DFT results

According to r2SCAN, tetragonal CuMnCl₄ (#82) has a unit cell volume (12 atoms) of 327.8 Å³.
According to PET-OMat-S+D3(BJ) (machine-learned potential), rhombohedral AcRhH₆ (#166) has a unit cell volume (hexagonal axes, Z = 3) of 222.6 Å³.